With r²SCAN+rVV10, we obtain for Na2SeO3 (P21/c) a conventional cell volume (24 atoms) of 321.1 Å³.
With PBEsol, we obtain for Ir2RhNi (I-4m2) a conventional cell volume (Z = 2) of 104.4 Å³.
With PET-MAD-S 1.6 (machine-learned potential), we obtain for Mg2CdAuZn4 (Pm) a conventional cell volume (Z = 1) of 143.0 Å³.
With PBEsol, we obtain for Ta₂O₅ (Cmmm) a conventional cell volume (Z = 2) of 191.3 Å³.
Calculations on Ba3CaGeN4 (Cc) with r2SCAN yield a conventional cell volume of 749.9 Å³ and a number of atoms in the cell of 36.
Calculations on PdSb₃ (Im3̄) with r²SCAN+rVV10 yield a conventional cell volume of 847.0 Å³ and a number of formula units Z of 8.
Calculations on In₅P₄As (R3̄m) with PET-MAD-S 1.6 (machine-learned potential) yield a conventional cell volume (hexagonal axes) of 635.3 Å³, a number of formula units Z of 3 and a volume per atom of 21.18 Å³.
With GFN1-xTB (tight binding), we obtain for ordered Hf₀.₂₅Ti₀.₇₅N (Cmmm) a conventional cell volume (16 atoms) of 149.3 Å³ and a volume per atom of 9.330 Å³.
With PBE, we obtain for Mn₂HgO₄ (C2/c) a conventional cell volume of 353.6 Å³, a number of formula units Z of 4 and a volume per atom of 12.63 Å³.
With PET-OMAD-S (machine-learned potential), we obtain for Rb3Nb2S11 (C2/c) a conventional cell volume (Z = 8) of 3518 Å³.
Calculations on Cu₂TaAg (P6̄m2) with PBEsol yield a conventional cell volume of 58.58 Å³, a number of atoms in the cell of 4 and a volume per atom of 14.64 Å³.
Calculations on beta-Pd₃Mg (Pm3̄m) with SCAN yield a conventional cell volume (4 atoms) of 59.88 Å³.